DFT results

With DFT (r2SCAN), we obtain for RbHg(HF2)F4 (P-1) a mean net atomic charge of Rb from Bader analysis of 0.94 e, a mean net atomic charge of Hg from Bader analysis of 1.92 e, a mean net atomic charge of H from Bader analysis of 0.73 e and a mean net atomic charge of F from Bader analysis of -0.60 e.

Calculations on In3Ga2P2Sb3 (C2) ((010) in-plane biaxial strain of +1.6%) with MACE-MPA-0 (machine-learned potential) yield a lowest ω_opt(Γ) (< 0 if imaginary) of 59.84 cm-1.

Calculations on CePtBi (F-43m) with r²SCAN+rVV10 yield a theoretical direct band gap of 0.42 eV and a theoretical Eg^SOC of 0.14 eV.

Calculations on Ba2Ir3Al9 (Cmcm) with DFT (r2SCAN) yield a C_abs/V of a small sphere in water (400–700 nm) of 11 μm²/μm³ and a C_abs/V of a small sphere in water (700–1350 nm) of 5.5 μm²/μm³.

With r²SCAN+rVV10 with HSE06 band edges, we obtain for MgWO4(010) with a Nb3Si2(100) overlayer (remark: this method failed a lab check: a barrier's change between two metals on one substrate) an n-type Schottky barrier of 0.498 eV and a p-type Schottky barrier of 4.32 eV.

Calculations on BaPtAl6 (P4/mmm) with DFT (r2SCAN) yield a DOS at the Fermi level (SOC included) of 0.25 per eV per atom.

Calculations on electrons in Zr3O3N2 (Cm) with r²SCAN + spin-orbit coupling yield a Seebeck coefficient α for a doping density of 1e+18/cm³ at 600 K of -678 μV/K, a Seebeck coefficient α for a doping density of 1e+19/cm³ at 600 K of -480 μV/K, a Seebeck coefficient α for a doping density of 1e+20/cm³ at 600 K of -286 μV/K and a Seebeck coefficient α for a doping density of 1e+21/cm³ at 600 K of -121 μV/K.

With r²SCAN+U with independent particles and HSE06's gap, at 589 nm, we obtain for CuZnW2O8 (P1) (gap: HSE06, wavelength: 589, thickness: 100) a n at 589 nm (for ħω < direct Eg) of 2.20 and a birefringence at 589 nm (if below the direct band gap) of 0.195.

Calculations on Ca2Ir2Ga3Sn (Cm) with DFT (r2SCAN) yield an intraband plasma frequency of 4.42 eV, a Fermi-surface rms average of vF of 5.80 ×10⁵ m/s, a ρλ of 15.3 ×10⁻¹⁶ Ω m², an ωp,min of 2.85 eV, a highest plasma frequency ωp in any direction of 5.21 eV and a best-axis ρλ of 11.1 ×10⁻¹⁶ Ω m².

Calculations on interstitial H in Cu2SiSeS2 (Imm2) (in the growth that favours it most) with r²SCAN with HSE06 band edges yield a ΔEf(q = +1) with the Fermi energy at the VBM of 1.27 eV and a ΔEf(q = -1) with the Fermi energy at the VBM of 2.38 eV.

With r²SCAN+D3(BJ), we obtain for W2Ti2S7Se (P3m1) ((0001) in-plane biaxial strain of +3%) a lowest ω_opt(Γ) (< 0 if imaginary) of 14.36 cm-1.

With DFT (PBEsol), we obtain for AcInSe2 (R-3m) a compression modulus of 37 GPa.

Calculations on C_N-Vac_B in hexagonal boron nitride with DFT (r2SCAN) (remark: C_N–v_B(-3) may not be converged; C_N–v_B can rearrange into a lower defect) yield a (3−/2−) triple acceptor level above the valence band of 4.52 eV.

Calculations on C7H12N12O4S (P-1) with r²SCAN+rVV10 yield a principal EFG component Vzz at the S site of -21.3 ×10²¹ V/m², an EFG asymmetry (S) of 0.47, a magnitude of e²qQ/h at the S site of 35.8 MHz and a highest-frequency S NQR line of 18.5 MHz.

Calculations on HfTa2Se4S2 (Pm) with r²SCAN+rVV10 yield a Hf 5d PDOS at EF (states/eV/Hf atom) of 0.64, a Ta 5d PDOS at EF (states/eV/Ta atom) of 0.35, a Se 4p PDOS at EF (states/eV/Se atom) of 0.047 and a S 3p PDOS at EF (states/eV/S atom) of 0.089.

Calculations on andalusite (Al2SiO5) with hybrid DFT (HSE06) yield a theoretical VBM–CBM gap of 6.86 eV. In experiments on it, the band gap is 9.2 eV (andalusite, 300 K, normal-incidence specular reflectance).

With r²SCANh, we obtain for tetragonal calcium titanium trioxide perovskite a magnetization M of 0.00 μB per atom.

With DFT (r2SCAN), we obtain for Zr3NiPd3As4 (Pm) an elastic stiffness constant C44 of 61.6 GPa, an elastic stiffness constant C55 of 41.2 GPa, an elastic stiffness constant C66 of 69.3 GPa, an elastic stiffness constant C15 of 2.2 GPa, an elastic stiffness constant C25 of 3.7 GPa and an elastic stiffness constant C35 of 3.7 GPa.

With DFT (r2SCAN), we obtain for Zn5N3 (R-3m) a formation energy per atom of 0.01 eV per atom.

With hybrid DFT (HSE06), we obtain for Ca2Fe3O8 (P-1) a maximum absolute local magnetic moment on Fe (atomic-sphere integration) of 3.66 μB.

Calculations on Ba4In4AsP3 (Pm) with hybrid DFT (HSE06) (remark: doubtful: it includes the strain energy of another functional's geometry) yield a formation energy per atom of -0.89 eV per atom.

Calculations on beryllium selenide (P4_2/mnm) (+1% uniaxial deformation along [001]) with PET-MAD-S 1.6 (machine-learned potential) yield a lowest ω_opt(Γ) (< 0 if imaginary) of 48.62 cm-1, a mean phonon thermal conductivity κph at a temperature of 300 K of 39.02 W m-1 K-1, a lattice thermal conductivity perpendicular to the c axis at 300 K of 32.35 W m-1 K-1, a lattice contribution to the c-axis thermal conductivity at 300 K of 52.38 W m-1 K-1 and an average lattice thermal conductivity of the isotopically pure crystal at 300 K of 52.19 W m-1 K-1.

Calculations on scandium monosulphide (P6_3/mmc) with DFT (PBEsol) yield a density of states N(E) averaged over approximately EF ± 0.2 eV of 0.586 states/eV per atom, a mean carrier speed at the Fermi energy of 4.083 10⁵ m/s, a G_Hill of 69.61 GPa, a modulus of elasticity (Hill average) of 172.4 GPa, an elastic tensor component C11 of 174.5 GPa and an elastic tensor component C12 of 56.66 GPa.

With DFT (r2SCAN), we obtain for Ni9Zn2Ge (P4/mmm) a bare conduction-electron plasma energy Ep of 3.91 eV, a minimum unscreened plasma energy over polarizations of 3.51 eV, a lowest bulk plasmon energy of 16.45 eV, a quasi-static Q_LSPR (−ε1/ε2) at 633 nm of 0.55, an opaque-surface solar absorptance α_sol of 32 % and a visible light transmittance of a 10 nm film of 21 %.

Calculations on Hf3VC2Si2 (P3m1) with DFT (r2SCAN) yield a formation energy per atom of -0.75 eV per atom.

Calculations on BaSiO3(001) grown on cubic ZnS(110) with r²SCAN+rVV10 with HSE06 band edges yield an Ev(BaSiO3) - Ev(ZnS) of -1.94 eV and an Ec(BaSiO3) - Ec(ZnS) of 1.11 eV.

Calculations on Pd on In's site in amorphous In2O3 with hybrid DFT (HSE06) (remark: this method missed its lab check; a learned potential made the glass; only 2 of 6 sites gave a value) yield a standard deviation over sites of the vertical charge transition level above the VBM, charge -3 to -2 of 0.02 eV.

With DFT (r2SCAN), we obtain for RbKHf6Ti9C12O6 (P-31m) a compression modulus of 162 GPa.

Calculations on Rb4CaCd3Cl12 (Im-3m) with r²SCAN+rVV10 yield an EFG asymmetry (Cd) of 0.00.

Calculations on LiZnCrF6 (P-31c) with r²SCAN+U yield a hole effective density of states (Nv) at 300 K of 2.6e+21 per cm³, a spacing between the uppermost valence band and the next one of like spin of 0.00 eV and an energy distance to the opposite-spin VBM of 1.55 eV.

Calculations on Li3Ir2Ga3 (R3m) with DFT (r2SCAN) yield a lightness (L*) of 81, a CIELAB a* (+ red, − green) of 2, a yellowness (b*) of 4 and a CIELAB chroma C* of 5.

With DFT (PBEsol), we obtain for Cs4RbCuO2Te (P4/mmm) (in the Cs4RbCuO2Se lattice) (remark: doubtful) a mean high-frequency relative permittivity of 3.872 and a polarization-averaged long-wavelength refractive index of 1.968.